Calculated properties

[DFT-PBEsol] InAlCTe (space group R3m): unit cell volume (hexagonal axes) = 241.9 Å³, number of atoms in the cell = 12, volume per atom = 20.16 Å³
[r2SCAN+rVV10] Hf2Cr (space group No. 129): conventional cell volume (Z = 2) = 122.5 Å³, volume per atom = 20.42 Å³